First-principles data

HSE06 gives α-tin(II) diphosphate a unit cell volume (Z = 2) of 359.5 Å³.
r2SCAN predicts that orthorhombic Al4Mn in #63 has a unit cell volume (60 atoms) of 885.6 Å³ and a volume per atom of 14.76 Å³.
r²SCANh predicts that cubic BKMgO3 in #198 has a unit cell volume of 314.4 Å³ and a number of formula units Z of 4.
PBEsol predicts that chalcopyrite magnesium germanium diarsenide has a unit cell volume of 394.4 Å³ and a number of formula units Z of 4.
r2SCAN predicts that monoclinic CdCsLiSe2 in #13 has a unit cell volume (Z = 2) of 289.9 Å³.
r2SCAN gives rhombohedral CaO2Sr in #166 a unit cell volume (hexagonal axes) of 186.6 Å³ and a number of atoms in the cell of 12.
r²SCAN+rVV10 predicts that tetragonal CdHgMg2S4 in #121 has a unit cell volume of 381.3 Å³, a number of formula units Z of 2 and a volume per atom of 23.83 Å³.
PBE gives orthorhombic B4Ta4Zn in #71 a unit cell volume of 209.9 Å³ and a number of atoms in the cell of 18.